Computed values

| formula | symmetry | case | theory | result |
|---|---|---|---|---|
| Mg3BN3 (magnesium boronitride) | P4/mmm | - | DFT (r2SCAN) | phonon cutoff frequency 1835 cm-1; maximum longitudinal phonon frequency at the Gamma point 1835 cm-1; ⟨ω_ph⟩ 466 cm-1; θ_D (from mean phonon frequency) 894 K; widest gap in the phonon density of states 621 cm-1; E_ZPE 86.6 meV per atom |
| M-type GdTaO4 | C2/c | Eu substituting for Gd, 1 in 4 | DFT-PBEsol | unit-cell parameter a 7.001 Å; b lattice parameter 11.01 Å; lattice parameter c 5.068 Å; average distance from the impurity site to the 8 nearest atoms 2.393 Å; volume change per atom 0.170 % |
| PrAsSe(100) | P4/nmm | terminated by a half layer of PrAsSe, with PrAsSe beneath | DFT (r2SCAN) | γ_surf 0.88 J/m² |
| CaPd6In6 | Immm | - | DFT (r2SCAN) | real permittivity ε′ at 633 nm -8.4; Im(ε) at 633 nm 17 |
| Bi2ZnF8 | C2/m | hole carriers | r2SCAN + spin-orbit coupling | maximum PF/τ at room temperature 12 ×10¹⁰ W/(m K² s); maximum PF/τ at 600 K 27 ×10¹⁰ W/(m K² s); maximum PF/τ at 900 K 36 ×10¹⁰ W/(m K² s) |
| CaEu2V2O8 | R-3m | - | DFT (r2SCAN) | mean Bader charge on calcium atoms 1.68 e; mean Bader charge on europium atoms 1.72 e; mean Bader charge on vanadium atoms 2.20 e; mean Bader charge on oxygen atoms -1.19 e |
| GeSe2F5 | C2/m | - | r2SCAN+rVV10 | single-crystal elastic constant C46 16.4 GPa |
| Ba2LiAg3In4 | P-4m2 | - | DFT-PBEsol | E_f -0.31 eV atom⁻¹ |
| K2VO(SeO4)2 | Cc | - | r2SCAN+U+rVV10 | elastic shear modulus 16 GPa; E 41 GPa |
| CuAlTeS | Cc | Te vacancy, in the growth regime where the defect forms most readily | r2SCAN with HSE06 band edges | energy of defect formation with the Fermi level at the gap centre 2.51 eV |
| Au2Sn3 | C2/m | - | DFT (r2SCAN) | DOS at E_F with SOC 0.37 per eV per atom |
| BaCa2Au9 | R-3m | - | DFT (r2SCAN) | PDOS(E_F) of barium 5d orbitals per eV per atom of Ba 0.52; PDOS(E_F) of calcium 3d orbitals per eV per atom of Ca 0.36; PDOS(E_F) of gold 5d orbitals per eV per atom of Au 0.095 |